crystal; space group; system; theory; remark; result
triclinic Gd(SeO3)F; P-1; -; r2SCAN; -; magnetic moment 1.17 μ_B/atom
cubic Zn8Se7S; F-43m; Zn vacancy (V(Zn)), on the 16e position, fractional coordinates 0.62, 0.62, 0.62; r2SCAN with HSE06 band edges; -; "zero-phonon energy for electron capture at a centre of charge -1 1.47 eV; lattice relaxation energy for electron capture by the -1 charge state 0.39 eV; ⟨ħω⟩ (e⁻ capture, initial q = -1) 19 meV; lower-bound estimate of the Huang–Rhys parameter S for electron trapping in charge state -1 20.6; classical energy barrier to non-radiative electron capture by the defect in charge state -1 0.74 eV; luminescence peak if a centre of charge -1 captures an electron radiatively 1.08 eV"
orthorhombic CuPu3S6; Cmc2_1; -; r2SCAN; -; V/N 22.5 Å³/atom
monoclinic LaGdUO6; C2/m; -; a search for hops corrected in HSE06 (with a learned potential, which alone relaxed some or all structures); here with no correction for the supercell's size; Em(V_O) along the lowest-barrier path (HSE06) 0.11 eV
cubic Y3ScO6; Ia-3; Y-on-Sc antisite defect (Y(Sc)); DD-RSH-CAM; -; "transition level ε(0/-1) measured from the VBM 6.29 eV; transition level ε(0/-1) measured down from the CBM 0.44 eV; transition level ε(-1/-2) measured from the VBM 6.46 eV; transition level ε(-1/-2) measured down from the CBM 0.26 eV"
TaMnSi; Pnma; -; r2SCAN with spin–orbit coupling; -; spin magnetization 0.58 T
orthorhombic Y3ONTe2; Pnma; 600 K; r2SCAN; -; "phonon frequency at 50% of cumulative κ_lat (grain size 100 nm) 57 cm⁻¹; phonon frequency at 90% of cumulative κ_lat (grain size 100 nm) 202 cm⁻¹"
Hf2Rh; I4/mmm; -; r2SCAN; -; "plasma frequency ωp 4.39 eV; root-mean-square Fermi velocity 4.48 ×10⁵ m/s; resistivity–mean free path product (ρλ) 12.4 ×10⁻¹⁶ Ω m²; min. plasma freq. 3.89 eV; plasma frequency along the direction where it is highest 4.61 eV; figure of merit ρλ along the optimal transport axis 11.2 ×10⁻¹⁶ Ω m²"
monoclinic silver dithionate (AgSO3); P2_1/c; -; r2SCAN; -; elastic constant C46 1.3 GPa
trigonal K2CuIrH6; P-3m1; -; PBEsol; -; electron band mass 0.71 m0
BaPtBiAs; Cmcm; -; r2SCAN+rVV10; -; "interband contribution to ε2 at 0.5 eV 34; interband contribution to ε2 at 0.75 eV 26; interband contribution to ε2 at 1 eV 26; interband contribution to ε2 at 1.25 eV 20; interband contribution to ε2 at 1.5 eV 19; interband contribution to ε2 at 2 eV 16"
tetragonal Ag3GeTe4; I-42m; -; r2SCAN+rVV10; -; V/N 30.5 Å³/atom